DFT results

With DFT-r2SCAN, we obtain for lanthanum indate (LaInO3) (Imma) an electron effective mass for density of states calculations of 0.46 mₑ, a conduction band effective density of states Nc at 300 K of 7.9e+18 cm^-3, an energy distance from the lowest conduction band to the next of 1.13 eV, an effective hole mass of 0.97 mₑ, a density-of-states mass md* for holes of 2.4 mₑ and a VB effective density of states at 300 K of 9.5e+19 cm^-3.
With DFT-r2SCAN, we obtain for strontium hafnium tin oxide (Sr2HfSnO6) (P21/c) an electron effective mass for density of states calculations of 0.40 mₑ, a conduction band effective density of states Nc at 300 K of 6.5e+18 cm^-3, an energy distance from the lowest conduction band to the next of 0.13 eV, an effective hole mass of 3.1 mₑ, a density-of-states mass md* for holes of 9.4 mₑ and a VB effective density of states at 300 K of 7.2e+20 cm^-3.
Calculations on rubidium strontium vanadium fluoride (RbSrVF6) (Imma) with r2SCAN+U yield an electron effective mass for density of states calculations of 33 mₑ, a conduction band effective density of states Nc at 300 K of 4.8e+21 cm^-3, a CB1–CB2 separation within the CBM spin channel of 1.22 eV, a density-of-states mass md* for holes of 30 mₑ, a VB effective density of states at 300 K of 4e+21 cm^-3 and an energy separation to the next valence band of the same spin of 0.01 eV.
Calculations on strontium magnesium bromide (Sr2MgBr6) (P21/c) with r2SCAN+rVV10 yield an electron effective mass for density of states calculations of 0.31 mₑ, a conduction band effective density of states Nc at 300 K of 4.3e+18 cm^-3, an energy distance from the lowest conduction band to the next of 0.75 eV, an effective hole mass of 1.8 mₑ, a density-of-states mass md* for holes of 2.1 mₑ and a VB effective density of states at 300 K of 7.4e+19 cm^-3.
Calculations on C10H13CuN3O6 (P-1) with r2SCAN+rVV10 yield an electron effective mass for density of states calculations of 18 mₑ, a conduction band effective density of states Nc at 300 K of 1.9e+21 cm^-3, a CB1–CB2 separation within the CBM spin channel of 0.78 eV, a density-of-states mass md* for holes of 12 mₑ, a VB effective density of states at 300 K of 1e+21 cm^-3 and an energy separation to the next valence band of the same spin of 0.09 eV.
With DFT-r2SCAN, we obtain for NaPb2ScO6 (R3) an electron effective mass for density of states calculations of 0.43 mₑ, a conduction band effective density of states Nc at 300 K of 7e+18 cm^-3, an energy distance from the lowest conduction band to the next of 3.00 eV, an effective hole mass of 6.0 mₑ, a density-of-states mass md* for holes of 16 mₑ and a VB effective density of states at 300 K of 1.7e+21 cm^-3.
With DFT-r2SCAN, we obtain for LiBC2O4F2 (Cmcm) an electron effective mass for density of states calculations of 11 mₑ, a conduction band effective density of states Nc at 300 K of 8.8e+20 cm^-3, an energy distance from the lowest conduction band to the next of 0.05 eV, an effective hole mass of 5.2 mₑ, a density-of-states mass md* for holes of 15 mₑ and a VB effective density of states at 300 K of 1.5e+21 cm^-3.
Calculations on sodium magnesium indium chloride (NaMgInCl6) (P-31c) with r2SCAN+rVV10 yield an electron effective mass for density of states calculations of 0.79 mₑ, a conduction band effective density of states Nc at 300 K of 1.8e+19 cm^-3, an energy distance from the lowest conduction band to the next of 0.15 eV, an effective hole mass of 5.6 mₑ, a density-of-states mass md* for holes of 15 mₑ and a VB effective density of states at 300 K of 1.4e+21 cm^-3.
Calculations on scandium chloride (ScCl3) (R-3) with r2SCAN+rVV10 yield an electron effective mass for density of states calculations of 16 mₑ, a conduction band effective density of states Nc at 300 K of 1.6e+21 cm^-3, an energy distance from the lowest conduction band to the next of 0.01 eV, an effective hole mass of 1.9 mₑ, a density-of-states mass md* for holes of 4.2 mₑ and a VB effective density of states at 300 K of 2.2e+20 cm^-3.
With r2SCAN+rVV10, we obtain for SrAu2SiS4 (I222) an electron effective mass for density of states calculations of 0.31 mₑ, a conduction band effective density of states Nc at 300 K of 4.4e+18 cm^-3, an energy distance from the lowest conduction band to the next of 1.83 eV, an effective hole mass of 0.48 mₑ, a density-of-states mass md* for holes of 0.59 mₑ and a VB effective density of states at 300 K of 1.1e+19 cm^-3.
Calculations on C17H13NO3 (P-1) with r2SCAN+rVV10 yield an electron effective mass for density of states calculations of 4.5 mₑ, a conduction band effective density of states Nc at 300 K of 2.4e+20 cm^-3, an energy distance from the lowest conduction band to the next of 0.05 eV, an effective hole mass of 9.6 mₑ, a density-of-states mass md* for holes of 14 mₑ and a VB effective density of states at 300 K of 1.3e+21 cm^-3.
With r2SCAN+U+rVV10, we obtain for potassium magnesium manganese chloride (KMgMnCl5) (C2/c) an electron effective mass for density of states calculations of 2.2 mₑ, a conduction band effective density of states Nc at 300 K of 8.2e+19 cm^-3, a CB1–CB2 separation within the CBM spin channel of 0.02 eV, an effective hole mass of 7.2 mₑ, a density-of-states mass md* for holes of 7.1 mₑ and a VB effective density of states at 300 K of 4.7e+20 cm^-3.